crystal; symmetry; case; theory; remark; result
YbPSe4; P-1; -; r²SCAN+rVV10; -; DOS(E_F) 0.49 per eV per atom
Mn2Cu; No. 2; -; r2SCAN; -; "plasma frequency 2.83 eV; rms electron group velocity at E_F 3.37 ×10⁵ m/s; ρ_0 × λ 24.5 ×10⁻¹⁶ Ω m²; minimum plasma frequency 2.07 eV; largest principal plasma frequency 3.77 eV; figure of merit ρλ along the optimal transport axis 15.3 ×10⁻¹⁶ Ω m²"
V5MoFe4; No. 123; -; r2SCAN; -; "ε_1 at 633 nm 4.9; imaginary dielectric function ε_2(633 nm) 24"
MgO(100) on SrS2(112); -; -; r²SCAN+rVV10 with HSE06 band edges; -; "valence band offset of MgO with respect to SrS2 -2.41 eV; conduction band offset of MgO with respect to SrS2 1.91 eV"
TlIn2CrBr6; P21/c; -; r²SCAN+U+rVV10; -; "mean Bader charge on thallium atoms 0.68 e; mean Bader charge on indium atoms 0.75 e; mean Bader charge on chromium atoms 1.48 e; mean Bader charge on bromine atoms -0.61 e"
PdSn(10-10); No. 194; 14.1 Å film; N12; -; density of electronic states g(E) within roughly 0.2 eV on either side of the Fermi level 0.555 states/eV per atom
In4Cd3; No. 166; at 1.5 GPa; LDA; -; density of electronic states g(E) within roughly 0.2 eV on either side of the Fermi level 0.389 states/eV per atom
C20H15N3O; No. 2; -; r²SCAN+rVV10; -; "EFG tensor eigenvalue V_zz for O -14.7 ×10²¹ V/m²; asymmetry parameter η of the O EFG tensor 0.31; magnitude of e²qQ/h at the O site 9.09 MHz; highest zero-field quadrupole resonance frequency of the O nuclei 2.68 MHz"
B6P; No. 166; N incorporated on the P sublattice, in the growth that favours it most; r²SCAN with HSE06 band edges; -; ΔH_f (E_F = E_VBM + E_g/2) 1.93 eV
S2I2O11; No. 14; interstitial Li atom, in equilibrium with the phases into which the crystal would decompose; r²SCAN+rVV10 with HSE06 band edges; further charges may be stable; ΔH_f (E_F = E_VBM + E_g/2) 0.98 eV
ScZr3Pd4; No. 139; -; r2SCAN; -; "3d-projected electron count per Sc site in the occupied bands 1.7; E_F-referenced center of mass of the occupied Sc 3d partial DOS -2.63 eV; 4d-projected electron count per Zr site in the occupied bands 2.9; E_F-referenced center of mass of the occupied Zr 4d partial DOS -2.28 eV; 4d-projected electron count per Pd site in the occupied bands 9.2; E_F-referenced center of mass of the occupied Pd 4d partial DOS -3.78 eV"
MoMn2Pt; No. 123; on the lattice of CrMn2Pt; r2SCAN; doubtful: a control may not isolate what it is meant to, or may not be quite as described; "density of electronic states g(E) within roughly 0.2 eV on either side of the Fermi level 0.573 states/eV per atom; Fermi velocity averaged over the Fermi surface 3.564 10⁵ m/s; spin polarisation in the vicinity of the Fermi level -28.97 %; largest on-site spin moment 3.167 μ_B"
LiBe4In4Al5Si6N20(100); No. 7; -; r2SCAN; may be polar; surface energy σ 2.4 J/m2
BaLa2ZnS5; No. 140; La vacancy defect; HSE06; further charges may be stable; "(1-/1+) CTL above the VBM 0.86 eV; (1-/1+) CTL below the CBM 1.47 eV; (3-/1-) CTL above the VBM 0.91 eV; (3-/1-) CTL below the CBM 1.42 eV"
Fe6PtNi; No. 123; P4/mmm order with 33% unlike pairs; AM05; -; magnetic moment per atom 2.1 μ_B/atom
AgNbS4; P1; -; r2SCAN; -; "mean Bader charge on silver atoms 0.46 e; mean Bader charge on niobium atoms 1.73 e; mean Bader charge on sulfur atoms -0.55 e"